| Crystal | Space group | Method | Result |
|---|---|---|---|
| C6H16ClN | P31c | r2SCAN+rVV10 | electron effective mass in the ab plane 4.6 m0; c-axis electron effective mass 2.8 m0 |
| trigonal BaMg2As2(10-11) on rhombohedral Ag3AsSe3(11-20) | - | r2SCAN+rVV10 with HSE06 band edges | E_v(BaMg2As2) - E_v(Ag3AsSe3) 0.0603 eV; E_c(BaMg2As2) - E_c(Ag3AsSe3) 0.287 eV |
| LuYO2(O2) | Cm | HSE06 | calculated band gap 5.86 eV |
| Y3Pd4Ge4 | Immm | r2SCAN | R at λ = 450 nm 34 %; R at λ = 550 nm 44 %; R at λ = 633 nm 48 %; R at λ = 650 nm 49 % |